First-principles data

At the r2SCAN+U+rVV10 level, TlAg2MoBr8 (P-1, triclinic) shows an energy above hull of 9 meV/atom, a density of 5.61 g/cm³ and a formation energy with spin-orbit coupling of -0.620 eV/atom. At the r²SCAN level, Fe13Rh3 (P4/mmm) shows a bulk modulus of 197 GPa. At the r²SCAN level, Sc2RhGeSi (C2/m, monoclinic) shows a bulk modulus of 124 GPa. According to r2SCAN+U shifted to the HSE06 gap, K3WCl2F6 (P-3m1, trigonal) has a calculated onset above band gap of 1.13 eV, an onset of direct absorption at 10 per μm of 5.95 eV, a direct absorption at 589 nm of 0.00 per μm and an efficiency of an ideal solar cell 0.5 μm thick by direct absorption of 1.1 %. According to r²SCAN, Rh2SiSb (P21/m, monoclinic) has a mean Bader charge (Rh) of -0.66 e, a mean Bader charge (Si) of 0.84 e and a mean Bader charge (Sb) of 0.47 e. According to r²SCAN, Sr3Ni2Sn4 (C2/m, monoclinic) has an interband ε2 (0.5 eV) of 38, an interband ε2 (0.75 eV) of 27, an interband ε2 (1 eV) of 24, an interband ε2 (1.25 eV) of 21, an interband ε2 (1.5 eV) of 16 and an interband ε2 (2 eV) of 13. According to r²SCAN, a-P0.6Hf0.4O1.67N0.42 on GaN (remark: a learned potential made the glass) has an insulator density of 4.317 g/cm³ and an insulator's optical permittivity of 2.827. At the r²SCAN level, the (101) surface of Ni3Pt4Sn (I4/mmm) (ending in Ni over Pt and Ni and, on the other side, ending in Pt over Sn) shows a mean surface energy of 1.99 J/m² and a mean tensile surface stress averaged over directions of 2.2 N/m. At the PBEsol level, PInO3 (Pnma, orthorhombic) shows a lowest optical phonon at the zone centre (negative if imaginary) of 65.42 cm⁻¹. According to r²SCAN, the Al8BiP7(331) surface (F-43m, cubic) (remark: may be polar) has a surface energy of 1.07 J/m². At the r2SCAN+U level, the SrNi(SeO4)2(0001) surface (R-3, rhombohedral) (terminated by a half-occupied layer of Sr, with O beneath, from the bulk band edges) shows a surface electron affinity of 2.12 eV. According to r2SCAN+rVV10, C5H7N3O2 (P-1, triclinic) has a hole mass (at 11° from b) of 1.8 m_e and a hole mass (at 5° from a) of 6.8 m_e. At the r²SCAN level, Ba3Cu3Sc3InO12 (I222) shows a magnetisation of 0.12 T. According to HSE06+BSE, MgO (P3m1) (on the lattice of ZnO) has a reflectance at 589 nm of 7.861 % and a refractive index at 589 nm of 1.779. Measurements on unstrained MgO (Fm-3m) find a refractive index of 1.74 (mean index). According to r2SCAN+rVV10 shifted to the HSE06 gap, MgIn2Te4 (I-4) has a refractive index at long wavelengths of 2.76, an electronic permittivity of 7.64, a refractive index at 589 nm of 3.30, a birefringence at long wavelengths of 0.021, a birefringence at 589 nm of 0.028 and an onset of direct absorption at 1 per μm of 2.06 eV. According to HSE06, CoTiNi2N (P4/mmm, tetragonal) (same cell size and shape as CoPtNi2N) (remark: doubtful) has a calculated band gap of 0.00 eV.